DFT results

GeSnO₄ (space group #4)
functional: MACE-MPA-0 (machine-learned potential)
cell volume V: 218.8 Å³
number of atoms in the cell: 12
volume per atom: 18.24 Å³

YLuSi₂O₇ (space group #15)
functional: PBEsol
cell volume V: 562.2 Å³
number of formula units Z: 4

Co₄W₂Si₃Ge (space group #38)
functional: LDA
cell volume V: 243.0 Å³
number of formula units Z: 2

YSc₅Al₄ (space group #123)
functional: LDA
cell volume V (Z = 1): 197.3 Å³

ZrTiPd (space group #129)
functional: PBEsol
cell volume V (Z = 2): 104.9 Å³
volume per atom: 17.48 Å³

1T-nickel ditelluride (space group #164)
functional: PBEsol
cell volume V (Z = 1): 65.35 Å³
volume per atom: 21.78 Å³

Cd₄ZnSTe₄ (space group #44)
functional: PBEsol
cell volume V: 617.6 Å³
number of atoms in the cell: 20
volume per atom: 30.88 Å³

ThTaC₂ (space group #166)
functional: r2SCAN
cell volume V (hexagonal axes): 172.7 Å³
number of formula units Z: 3

Pd₂AgBi (space group #225)
functional: PBEsol
cell volume V: 282.3 Å³
number of formula units Z: 4

SnAs₃Te₆ (space group #11)
functional: r2SCAN+rVV10
cell volume V (Z = 2): 613.0 Å³
volume per atom: 30.65 Å³

chalcopyrite copper aluminum selenide
functional: HSE06
cell volume V: 350.9 Å³
number of atoms in the cell: 16

RhCu3 (space group I4/mmm)
functional: r2SCAN
cell volume V: 97.19 Å³
number of formula units Z: 2
volume per atom: 12.15 Å³

Zn2SnSiSb3P (space group P1)
functional: r2SCAN
cell volume V (8 atoms): 216.0 Å³

Zr₂FePd₃ (space group #166)
functional: PBEsol
cell volume V (hexagonal axes): 293.5 Å³
number of atoms in the cell: 18

FeCu₂Au (space group #166)
functional: r2SCAN
cell volume V (hexagonal axes, Z = 3): 163.2 Å³
volume per atom: 13.60 Å³

half-Heusler CuCdSb
functional: PBEsol
cell volume V: 244.6 Å³
number of formula units Z: 4

Ta2V (space group P4/nmm)
functional: r2SCAN
cell volume V (6 atoms): 99.32 Å³

CuFeSn₂O₆ (space group #146)
functional: MACE-MPA-0 (machine-learned potential)
cell volume V (hexagonal axes, 30 atoms): 359.0 Å³

ZnInAlO₄ (space group #63)
functional: r2SCANh
cell volume V (28 atoms): 319.8 Å³

LiBaYTe₃ (space group #63)
functional: r2SCAN+rVV10
cell volume V (24 atoms): 767.5 Å³
volume per atom: 31.98 Å³

Sc₂Pd₃In₂ (space group #166)
functional: r2SCAN+SOC
cell volume V (hexagonal axes): 402.4 Å³
number of atoms in the cell: 21

CO2 (space group P6222)
functional: PBEsol
cell volume V (Z = 3): 72.66 Å³

YZr₃N₄ (space group #12)
functional: r2SCAN
cell volume V: 201.3 Å³
number of formula units Z: 2

ZnSc₂Ga₂O₇ (space group #160)
functional: r2SCAN
cell volume V (hexagonal axes): 401.4 Å³
number of atoms in the cell: 36